Compound	Space group	Functional	Result
Mo3 Na1 Te3	P6$_3$/m	r2SCAN+rVV10	unit cell volume (Z = 2) 340.9 Å³
Al2 S1 Se1 Te1	Cc	LDA	unit cell volume (20 atoms) 511.3 Å³
Sr3AsSb	Pmmn	PBEsol+D3	cell volume V (10 atoms) 336.6 Å³
N3 Nb2 Ta1	R32	PBEsol	unit cell volume (hexagonal axes) 191.1 Å³; number of atoms in the cell 18